Simulation summary

| formula | space group | theory | calculated min. direct gap [eV] | bandgap calculated with spin–orbit coupling (SOC) [eV] |
|---|---|---|---|---|
| CrRaTeO₆ | C2 | HSE06 hybrid DFT | 2.86 | 2.85 |